According to DFT (LDA), SnGe (R-3m) has a unit cell volume (hexagonal axes) of 334.9 Å³ and a number of formula units Z of 6. According to hybrid DFT (HSE06), Ta3Ga4 (Immm, orthorhombic) has a unit cell volume of 226.8 Å³ and a number of atoms in the cell of 14. At the HSE06+D3(BJ) level, Hf2PS2 (R-3m, rhombohedral) shows a unit cell volume (hexagonal axes) of 291.1 Å³, a number of formula units Z of 3 and a volume per atom of 19.41 Å³. At the rev-vdW-DF2 level, Sr2Pb4O4Br3Cl (P1, triclinic) shows a unit cell volume of 356.9 Å³, a number of formula units Z of 1 and a volume per atom of 25.49 Å³.